vdW-DF2 gives Ba2ScAsS3O3 (space group Fmm2) a cell volume V of 844.4 Å³ and a number of atoms in the cell of 40.
OFR2 gives Ru3IrNiAl5 (space group P4mm) a cell volume V (Z = 1) of 129.3 Å³.
DFT (r2SCAN) gives Ba5Pd5Pt (space group Amm2) a cell volume V (22 atoms) of 640.6 Å³.
DFT (PBEsol) gives TaSiCSn (space group P3m1) a cell volume V of 197.3 Å³ and a number of atoms in the cell of 12.
DFT-LDA gives RbCl2 (space group I4/mmm) a cell volume V (12 atoms) of 366.4 Å³.
DFT (PBE) predicts that ordered AlAs0.25P0.75 (space group P-43m) has a cell volume V of 174.6 Å³ and a number of atoms in the cell of 8.
DFT (PBEsol) gives α-Ta a cell volume V (2 atoms) of 35.31 Å³.
DFT (PBEsol) predicts that HfZrN2 (space group P-3m1) has a cell volume V of 92.54 Å³ and a number of formula units Z of 2.
DFT (r2SCAN) predicts that LuNbN2 (space group P63/mmc) has a cell volume V (Z = 2) of 93.16 Å³.
PET-OMAD-S (machine-learned potential) gives ZrNbMo (space group P3m1) a cell volume V of 53.47 Å³ and a number of atoms in the cell of 3.
DFT (r2SCAN) predicts that tetragonal CsO2 has a cell volume V of 138.5 Å³ and a number of atoms in the cell of 6.
DFT (r2SCAN) gives PbSn4Se5 (space group I4/mmm) a cell volume V of 553.9 Å³ and a number of formula units Z of 2.
r2SCAN+rVV10 gives Rb2K2ZnBi2 (space group R-3m) a cell volume V (hexagonal axes) of 959.5 Å³ and a number of atoms in the cell of 21.
DFT (r2SCAN) predicts that RbTiTe2 (space group C2/c) has a cell volume V (Z = 4) of 635.8 Å³.
DFT (r2SCAN) predicts that Ba5Ag6C32 (space group P2/m) has a cell volume V (Z = 1) of 669.1 Å³ and a volume per atom of 15.56 Å³.
DFT-LDA gives GeBi2Te4 (space group R3m) a cell volume V (hexagonal axes) of 650.9 Å³ and a number of formula units Z of 3.